Calculated properties

| compound | space group | functional | result |
|---|---|---|---|
| RbSr2Ca3 | P4/mmm | DFT (r2SCAN) | unit-cell volume (Z = 1) 321.1 Å³; volume per atom 53.52 Å³ |
| TaAgAl | Imma | r²SCAN+rVV10 | unit cell volume 193.6 Å³; number of formula units Z 4 |
| RuCo2CuRh2Al6 | Pmm2 | PET-OMat-S (machine-learned potential) | volume of the conventional unit cell 154.8 Å³; number of formula units Z 1; volume per atom 12.90 Å³ |
| Rb5ZnGeBr3 | C2/c | DFT (r2SCAN) | conventional cell volume (80 atoms) 3188 Å³ |
| Ir$_4$CoRu$_4$ | Imm2 | PET-OMat-S (machine-learned potential) | cell volume 247.9 Å³; number of formula units Z 2 |
| Ba$_2$LuTaO$_6$ | Fm$\bar{3}$m | DFT (r2SCAN) | unit cell volume 589.6 Å³; number of formula units Z 4; volume per atom 14.74 Å³ |
| La2Co3Ir | R-3m | r²SCAN+rVV10 | unit cell volume (hexagonal axes) 294.1 Å³; number of atoms in the cell 18 |
| SnMgO$_2$ | P4mm | r²SCAN+D3(BJ) | unit cell volume (4 atoms) 69.12 Å³ |